First-principles data

## NaAg2SbTe4 (space group #121)
LDA results
volume of the unit cell: 538.0 Å³
number of formula units Z: 2

## empressite (AgTe)
revPBE+D3 results
unit cell volume: 760.3 Å³
number of atoms in the cell: 32

## SnSiGe2 (space group #3)
PET-OMat-S (machine-learned potential) results
cell volume V: 82.65 Å³
number of formula units Z: 1

## Sc2GaN3 (space group #12)
PET-OMAD-S+D3(BJ) (machine-learned potential) results
conventional cell volume: 248.6 Å³
number of formula units Z: 4